First-principles data

| formula | space group | case | theory | remark | result |
|---|---|---|---|---|---|
| CsO2I | C2/c | - | DFT (r2SCAN) | - | hole effective mass mh* harmonically averaged over directions 1.981 m0; Hill shear modulus 9.96 GPa; Hill-averaged Young's modulus 25.23 GPa; median optical transition energy 8.257 eV; ν_VRH 0.267 |
| Ga2Si4O11 | P-1 | - | rev-vdW-DF2 | doubtful | hole effective mass mh* harmonically averaged over directions 5.621 m0 |
| sodium bismuth tungstate (NaBiW2O8) | C2/m | - | DFT (PBEsol) | doubtful | hole effective mass mh* harmonically averaged over directions 1.261 m0 |
| MgSc2O4 | Imma | - | r²SCAN+D3(BJ)-ATM | doubtful | hole effective mass mh* harmonically averaged over directions 2.786 m0 |
| NaIBr2 | P63/mmc | - | SCAN+rVV10 | - | hole effective mass mh* harmonically averaged over directions 1.575 m0 |
| Cs3KLi2P2 | Pm | - | vdW-DF | doubtful | hole effective mass mh* harmonically averaged over directions 2.159 m0 |
| AuInS2 | P42/m | - | LAK | doubtful | hole effective mass mh* harmonically averaged over directions 1.576 m0 |
| Sc2SeSF2 | P21/m | 2 + 2 superlattice | HISS+SOC | - | hole effective mass mh* harmonically averaged over directions 0.460 m0 |
| ZnAl4As4S | R3m | -1.2% equibiaxial strain in (0001) | DFT (LDA) | - | hole effective mass mh* harmonically averaged over directions 0.287 m0 |
| Cd3Mg3S2Se4 | P3m1 | - | N12 | - | hole effective mass mh* harmonically averaged over directions 0.490 m0 |
| LaYLuF3Br6 | Cm | - | r²SCAN+D3(BJ)-ATM | doubtful | hole effective mass mh* harmonically averaged over directions 1.540 m0 |
| Cd5S2Se2Te | I-4m2 | - | DFT (PBEsol) | - | hole effective mass mh* harmonically averaged over directions 0.167 m0; Hill shear modulus 15.68 GPa; Hill-averaged Young's modulus 42.82 GPa; stiffness matrix element C11 80.65 GPa; stiffness matrix element C12 33.32 GPa |